Computed values

## FeBaKO₃ (No. 64), (010) face, top layer K, then O, from the bulk band edges
r2SCAN+U results
surface ionization energy: 3.32 eV

## CuCrSe₂ (copper chromium diselenide) (No. 160), (101̄1) face, top layer Se, then Cr, from the bulk band edges
r²SCAN results
surface ionization energy: 5.44 eV

## PbCO₂Cl (No. 12), (110) face, 16.6 Å thick film
GGA-PBEsol results
surface ionization energy: 6.42 eV

## Cr₂ScRbO₈ (No. 164), (101̄0) face, top layer O (out of CrO₂), then CrO (out of CrO₂) and 2 O, from the bulk band edges
HSE results
surface ionization energy: 9.77 eV

## B-type erbium oxyorthosilicate, (201̄) face, top layer O, then O, from the bulk band edges
r²SCAN results
remark: 4f levels left out
surface ionization energy: 6.81 eV

## α-sodium azanide (No. 70), (001) face, top layer Na, then 2 H, from the bulk band edges
r²SCAN results
surface ionization energy: 5.16 eV

## wurtz-stannite GaCd₂AgS₄, (100) face, top layer S, then 2 Cd, from the bulk band edges
r²SCAN results
surface ionization energy: 6.12 eV

## LiCaGaN2 (P21/c), (010) surface, 10.3 Å film
r²SCAN results
surface ionization energy: 4.01 eV